Simulation summary

| crystal | system | method | remark | ε(+4/+2) − E_v [eV] | E_c − ε(+4/+2) [eV] |
|---|---|---|---|---|---|
| 2H-AlN | Si–vacancy complex (Si_Al–Va_N) | hybrid DFT (HSE06) | Si_Al–v_N(+4) may not be converged | 0.53 | 5.07 |